tetragonal GaCaSr2N3 in #123 / DFT (r2SCAN) / crystal density: 4.215 g/cm3 / average nearest-neighbor distance: 2.161 Å / unit-cell parameter a: 3.752 Å / c-axis lattice parameter: 9.150 Å / mean Ga-site bond distance (CN = 2): 1.763 Å
hexagonal FeZrP in #189 / DFT (r2SCAN) / crystal density: 6.80 g/cm3 / formation energy ΔE_cp relative to the most competing phases: 22 meV/atom / E_coh per atom: 5.60 eV/atom / DOS(E_F): 0.33 per eV per atom
In5Al3P8 in Cm / hybrid DFT (HSE06) / crystal density: 3.974 g/cm3 / average nearest-neighbor distance: 2.437 Å / unit-cell parameter a: 26.59 Å / b lattice parameter: 4.054 Å / c-axis lattice parameter: 7.028 Å / β angle of the conventional unit cell: 95.11 °
monoclinic AuPtO4 in #14 / DFT (r2SCAN) / crystal density: 11.43 g/cm3 / E_coh per atom: 3.67 eV/atom / DOS(E_F): 0.166 per eV per atom
non-crystalline Al0.55Zn0.35Si0.1Ox / r2SCAN+rVV10 (remark: a learned potential made the glass) / mass per unit volume: 3.771 g/cm3 / E-modulus: 115.093 GPa / cation coordination number (mean): 4.357 / avg. bond length: 1.849 Å / formation energy E_f: -2.699 eV/atom
HfTi2GeO8 in Cmmm / DFT (r2SCAN) / crystal density: 6.165 g/cm3 / average nearest-neighbor distance: 1.938 Å / unit-cell parameter a: 6.481 Å / b lattice parameter: 6.547 Å / c-axis lattice parameter: 6.028 Å / mean Ti-site bond distance (CN = 6): 1.967 Å
non-crystalline Zr0.72Zn0.28Ox / r2SCAN+rVV10 (remark: a learned potential made the glass) / mass per unit volume: 5.507 g/cm3 / E-modulus: 125.861 GPa / cation coordination number (mean): 5.816 / avg. bond length: 2.095 Å / formation energy E_f: -3.219 eV/atom
tetragonal Ba2K2Te3 in #129 / r2SCAN+rVV10 / crystal density: 4.21 g/cm3 / formation energy ΔE_cp relative to the most competing phases: 51 meV/atom / E_coh per atom: 3.65 eV/atom
Sc3Rh5Si2 in P4/mbm / DFT (r2SCAN) / crystal density: 7.52 g/cm3 / formation energy ΔE_cp relative to the most competing phases: 3 meV/atom / E_coh per atom: 5.93 eV/atom / DOS(E_F): 0.26 per eV per atom
tetragonal cadmium diphosphide / DFT (r2SCAN) / crystal density: 4.13 g/cm3 / formation energy ΔE_cp relative to the most competing phases: -46 meV/atom / E_coh per atom: 2.82 eV/atom; vs measured: CdP2 (α, Pna21): density = 4.19 g/cm³ (single crystal, directly measured density)
Pd4InGa3Sn4 in P-43m / DFT (r2SCAN) / crystal density: 8.247 g/cm3 / average nearest-neighbor distance: 2.697 Å / unit-cell parameter a: 6.270 Å / mean interatomic distance between indium and its 4 nearest neighbouring atoms: 2.771 Å / mean interatomic distance between gallium and its 4 nearest neighbouring atoms: 2.697 Å
orthorhombic GaFeMn2 in #44 / DFT (r2SCAN) / crystal density: 7.51 g/cm3 / formation energy ΔE_cp relative to the most competing phases: 36 meV/atom / E_coh per atom: 3.61 eV/atom / DOS(E_F): 0.45 per eV per atom
hexagonal SnRhY in #189 / DFT (r2SCAN) / crystal density: 8.21 g/cm3 / formation energy ΔE_cp relative to the most competing phases: -52 meV/atom / E_coh per atom: 5.23 eV/atom / DOS(E_F): 0.59 per eV per atom
tetragonal Cu2AgBaF8 in #82 / DFT (r2SCAN) / crystal density: 5.41 g/cm3
monoclinic Ru2SnSe4 in #7 / r2SCAN+rVV10 / crystal density: 7.82 g/cm3 / formation energy ΔE_cp relative to the most competing phases: 81 meV/atom / E_coh per atom: 4.37 eV/atom / DOS(E_F): 0.10 per eV per atom
monoclinic V4TiMg15O20 in #11 / r2SCAN+U / crystal density: 4.07 g/cm3 / formation energy ΔE_cp relative to the most competing phases: 35 meV/atom